DFT results

Compound, Symmetry, Functional, Result
C7H8N4Se, P21, MACE-MPA-0+D3(BJ) (machine-learned potential), unit-cell volume (40 atoms) 446.1 Å³
strontium titanium manganese oxide (Sr2TiMnO6), Fm-3m, PBE+U, unit-cell volume (Z = 4) 472.0 Å³; volume per atom 11.80 Å³